First-principles data

With r²SCAN, we obtain for LaScCo4B4 (space group P4/mmm) a CIELAB lightness of 77, an a* (CIELAB colour) of 3, a yellowness (b*) of 7 and a colour coordinate C* (CIELAB) of 8. Calculations on Ni5Sb3Y (space group #63) with r²SCAN yield a CIELAB lightness of 75, an a* (CIELAB colour) of 2, a yellowness (b*) of 5 and a colour coordinate C* (CIELAB) of 5. With r²SCAN, we obtain for AsMgPt5 (space group #123) a CIELAB lightness of 85, an a* (CIELAB colour) of -1, a yellowness (b*) of 1 and a colour coordinate C* (CIELAB) of 1. With r²SCAN, we obtain for Cu5RuZn6 (space group #71) a CIELAB lightness of 85, an a* (CIELAB colour) of -1, a yellowness (b*) of 8 and a colour coordinate C* (CIELAB) of 8. With r²SCAN, we obtain for CaRu2Zn3 (space group P6/mmm) a CIELAB lightness of 77, an a* (CIELAB colour) of 1, a yellowness (b*) of 3 and a colour coordinate C* (CIELAB) of 3. With r²SCAN, we obtain for B4MgNi4 (space group #86) a CIELAB lightness of 78, an a* (CIELAB colour) of -2, a yellowness (b*) of 4 and a colour coordinate C* (CIELAB) of 5. Calculations on As2BaNi (space group #42) with r²SCAN yield a CIELAB lightness of 68, an a* (CIELAB colour) of 4, a yellowness (b*) of 1 and a colour coordinate C* (CIELAB) of 4. Calculations on B2BiO6Sr (space group #15) with r²SCAN yield a CIELAB lightness of 43, an a* (CIELAB colour) of -6, a yellowness (b*) of 3 and a colour coordinate C* (CIELAB) of 6.